{"compound": "SrZn2N2", "space_group": "Pnma", "method": "HSE06", "remark": "another defect is cheaper", "formation energy of the most stable exchange antisite pair [eV]": 3.01}
{"compound": "LaNi4Cu", "space_group": "P-6m2", "method": "r2SCAN", "formation energy of the most stable exchange antisite pair [eV]": -0.01}